Computed values

PET-OMat-S (machine-learned potential) run on nickel monoboride (NiB) (space group Cmcm, orthorhombic) finished: unit cell volume = 64.20 Å³, number of formula units Z = 4
CHGNet 0.3.0 (machine-learned potential) run on zinc pyroarsenate (Zn₂As₂O₇) (space group C2/m, monoclinic) finished: unit cell volume = 273.7 Å³, number of formula units Z = 2
DFT (r2SCAN) run on Ni₂ThTb₂ (space group P4/mbm, tetragonal) finished: unit cell volume = 222.2 Å³, number of atoms in the cell = 10
DFT (r2SCAN) run on Ti4InBiN2 (space group P-6m2) finished: unit cell volume = 120.1 Å³, number of formula units Z = 1, volume per atom = 15.01 Å³
DFT (r2SCAN) run on BeMgCsF₅ (space group P1, triclinic) finished: unit cell volume = 145.4 Å³, number of atoms in the cell = 8
DFT (r2SCAN) run on erbium arsenide (ErAs) (space group P6₃/mmc, hexagonal) finished: unit cell volume (8 atoms) = 193.1 Å³
AM05 run on MgZrCu (space group P4/nmm) finished: unit cell volume = 108.4 Å³, number of formula units Z = 2
PET-OMat-S (machine-learned potential) run on copper metasilicate (CuSiO₃) (space group R3̄, rhombohedral) finished: unit cell volume (hexagonal axes, Z = 6) = 275.4 Å³
r²SCAN+rVV10 run on HfY₂Te₄S (space group Pnma, orthorhombic) finished: unit cell volume = 859.8 Å³, number of atoms in the cell = 32
PET-OMat-S (machine-learned potential) run on ScK₂RbCl₆ (space group R3̄, rhombohedral) finished: unit cell volume (hexagonal axes) = 1000 Å³, number of atoms in the cell = 30
DFT (r2SCAN) run on strontium zirconate (SrZrO₃) (space group Imma, orthorhombic) finished: unit cell volume = 278.5 Å³, number of formula units Z = 4, volume per atom = 13.92 Å³
DFT (r2SCAN) run on Pd₃Sr₂ (space group Immm, orthorhombic) finished: unit cell volume = 233.5 Å³, number of formula units Z = 2
SevenNet-0 (machine-learned potential) run on InAg₂Y₃ (space group P4/mmm, tetragonal) finished: unit cell volume (6 atoms) = 151.5 Å³, volume per atom = 25.25 Å³
DFT (r2SCAN) run on CdNiF₆ (space group R3̄, rhombohedral) finished: unit cell volume (hexagonal axes, Z = 3) = 293.0 Å³, volume per atom = 12.21 Å³
DFT (r2SCAN) run on In8SbAs7 (space group F-43m) finished: unit cell volume = 1878 Å³, number of formula units Z = 4
DFT (r2SCAN) run on Pb₃YbCa₂Li₃ (space group P6̄m2, hexagonal) finished: unit cell volume (Z = 1) = 229.3 Å³
PET-OMat-S (machine-learned potential) run on SnHg₂Cu₄GeS₈ (space group Amm2, orthorhombic) finished: unit cell volume = 676.6 Å³, number of formula units Z = 2
r²SCAN+D3(BJ) run on ZrTaNbReS8 (space group Cm) finished: unit cell volume = 467.8 Å³, number of atoms in the cell = 24, volume per atom = 19.49 Å³
hybrid DFT (HSE06) run on Pb2Zn2Se3Te (space group R3m) finished: unit cell volume (hexagonal axes) = 766.7 Å³, number of formula units Z = 3
DFT (PBEsol) run on Ni₉Pd₂Co (space group P4/mmm, tetragonal) finished: unit cell volume (12 atoms) = 133.7 Å³
r²SCAN+rVV10 run on Zn₆Se₅Te (space group P3m1, trigonal) finished: unit cell volume = 280.5 Å³, number of formula units Z = 1
DFT (PBEsol) run on Sn₄As₃ (space group R3̄m, rhombohedral) finished: unit cell volume (hexagonal axes) = 518.0 Å³, number of atoms in the cell = 21
DFT (r2SCAN) run on Al₃IrHf₂ (space group P2₁/m, monoclinic) finished: unit cell volume (12 atoms) = 210.6 Å³
rev-vdW-DF2 run on POI₃ (space group C2/m, monoclinic) finished: unit cell volume = 695.2 Å³, number of atoms in the cell = 20, volume per atom = 34.76 Å³